Simulation summary

1. PbBiO(PO4) (P-1): r²SCAN incompressibility 45 GPa
2. NiSeO₂ (P1): r2SCAN+U incompressibility 45 GPa
3. In₃GaAs₃Bi (Cm): PET-MAD-S 1.6+D3(BJ) (machine-learned potential) incompressibility 51 GPa
4. BaAu2As4 (Fddd): r2SCAN+rVV10 incompressibility 45 GPa